Formula; Symmetry; Method; Result
V6MoRu; Amm2; r²SCAN; "modulus of rigidity 54.6 GPa; E-modulus 151 GPa; Poisson coefficient 0.39; density 7.74 g/cm³; bulk modulus (K) 224 GPa; Ranganathan–Ostoja-Starzewski anisotropy index 2.3"
Mn3SnO8; P63mc; r2SCAN+U; "modulus of rigidity 76.0 GPa; E-modulus 194 GPa; Poisson coefficient 0.28; density 5.19 g/cm³; bulk modulus (K) 142 GPa; Ranganathan–Ostoja-Starzewski anisotropy index 0.29"
Be3ZnPo4; P3m1; r2SCAN+rVV10; "modulus of rigidity 29 GPa; E-modulus 73 GPa"
Rb2In2(Te4O10)(TeO3)2; P-1; r²SCAN; "modulus of rigidity 20.2 GPa; E-modulus 50.5 GPa; Poisson coefficient 0.25; density 5.11 g/cm³; bulk modulus (K) 29.8 GPa; Ranganathan–Ostoja-Starzewski anisotropy index 1.3"
AgScV2Te4; P2/m; r²SCAN; "modulus of rigidity 30 GPa; E-modulus 77 GPa"
TiV6Mo2; C2/m; r²SCAN; "modulus of rigidity 48.7 GPa; E-modulus 132 GPa; Poisson coefficient 0.36; density 7.09 g/cm³; bulk modulus (K) 158 GPa"
La6In2N; Fm-3m; r²SCAN; "modulus of rigidity 29.1 GPa; E-modulus 71.0 GPa; Poisson coefficient 0.22; density 6.54 g/cm³; bulk modulus (K) 42.1 GPa; Ranganathan–Ostoja-Starzewski anisotropy index 0.00"
Ti2Ni; Fd-3m; r²SCAN; "modulus of rigidity 50.5 GPa; E-modulus 136 GPa; Poisson coefficient 0.35; density 5.78 g/cm³; bulk modulus (K) 151 GPa; Ranganathan–Ostoja-Starzewski anisotropy index 0.05"
Sc6RuSb2; P-62m; r²SCAN; "modulus of rigidity 42.3 GPa; E-modulus 108 GPa; Poisson coefficient 0.28; density 5.09 g/cm³; bulk modulus (K) 80.8 GPa; Ranganathan–Ostoja-Starzewski anisotropy index 0.32"
CeTh3O8; Pmmm; r²SCAN; "modulus of rigidity 88 GPa; E-modulus 231 GPa"
MnRh4Ga3; R-3m; r²SCAN; "modulus of rigidity 94.1 GPa; E-modulus 245 GPa; Poisson coefficient 0.30; density 10.3 g/cm³; bulk modulus (K) 205 GPa; Ranganathan–Ostoja-Starzewski anisotropy index 0.05"
Co3Ir; P2/m; r²SCAN; "modulus of rigidity 79 GPa; E-modulus 213 GPa"
La3SnO; C2/m; r2SCAN+rVV10; "modulus of rigidity 23.4 GPa; E-modulus 61.8 GPa; Poisson coefficient 0.32; density 6.29 g/cm³; bulk modulus (K) 56.4 GPa; Ranganathan–Ostoja-Starzewski anisotropy index 1.3"
NbSe2Br2; C2/m; r2SCAN+rVV10; "modulus of rigidity 16.0 GPa; E-modulus 40.2 GPa; Poisson coefficient 0.26; density 5.30 g/cm³; bulk modulus (K) 22.0 GPa; Ranganathan–Ostoja-Starzewski anisotropy index 4.3"
Mn2Sb3O5I3; P-1; r2SCAN+U+rVV10; "modulus of rigidity 10.7 GPa; E-modulus 27.4 GPa; Poisson coefficient 0.28; density 5.19 g/cm³; bulk modulus (K) 18.6 GPa; Ranganathan–Ostoja-Starzewski anisotropy index 2.2"
Y3CuAg; Cmcm; r²SCAN; "modulus of rigidity 33.1 GPa; E-modulus 84.4 GPa; Poisson coefficient 0.27; density 5.91 g/cm³; bulk modulus (K) 62.2 GPa; Ranganathan–Ostoja-Starzewski anisotropy index 0.01"